Simulation summary

We ran r2SCAN with spin–orbit coupling on trigonal BaMg2Bi2 (space group P-3m1) (remark: The undoped crystal's own electrons and holes change the coefficient by 10 μV/K or more up to 10¹⁸ per cm³ at 600 K and up to 10¹⁹ at 900 K, and the second set's often at heavier doping and lower temperature too. Those values hang on the gap, and on giving electrons and holes the same relaxation time. r2SCAN usually makes a gap too narrow. HSE06 gives these bands a gap of 0.50 eV) and found that its intrinsic σ/τ along the a axis at 300 K is 0.00016 ×10¹⁸ per Ω m s, its intrinsic σ/τ along the a axis at 600 K is 0.061 ×10¹⁸ per Ω m s, its intrinsic σ/τ along the a axis at 900 K is 0.58 ×10¹⁸ per Ω m s, its σ_cc/τ at zero doping and T = 300 K is 5.8e-05 ×10¹⁸ per Ω m s, its σ_cc/τ at zero doping and T = 600 K is 0.027 ×10¹⁸ per Ω m s and its σ_cc/τ at zero doping and T = 900 K is 0.27 ×10¹⁸ per Ω m s.
We ran PET-OMat-S (machine-learned potential) on orthorhombic La2NiSb (space group Pnma) (+2% uniaxial deformation along [001]) and found that its volume is 28.1 Å³ per atom.
When the In_Si-S_Si complex in diamond cubic Si is calculated with DFT (r2SCAN), the E_bind (> 0 is attractive) for (In_Si-S_Si)• formed from In_Si′ + S_Si•• is 1.72 eV and the E_bind (> 0 is attractive) for (In_Si-S_Si)× formed from In_Si′ + S_Si• is 1.32 eV.
We ran r2SCAN+rVV10 on CH8CuN2O5P2 (space group C2/c) and found that its pressure coefficient of the band gap dE_g/dP is -61.0 meV/GPa, its theoretical band gap volume deformation potential is 1.17 eV, its theoretical hydrostatic deformation potential of the lowest direct gap (dE/d ln V) is 1.20 eV, its fractional change in magnetic moment per fractional change in volume is 0.04 and its bulk modulus (K) is 19.2 GPa.